DFT results

compound  symmetry  theory  remark  c11 [GPa]  c12 [GPa]  c13 [GPa]  c33 [GPa]  c44 [GPa]
MgAgBi  P4/nmm, tetragonal  PET-OMat-S (machine-learned potential)  -  72.95  19.10  43.71  74.22  -5.36
Sc₄Ta₄Sn₃Ge  I4mm, tetragonal  PBEsol  doubtful: the cell is unstable against strain in DFT  253.1  20.66  70.97  219.8  45.63